Computed values

- MgP2Sn (space group I-42d): py-sc-fermi, on r²SCAN's energies with HSE06's band edges (remark: perhaps far too low) log10 of the free holes per cm³ at 700 K 10.2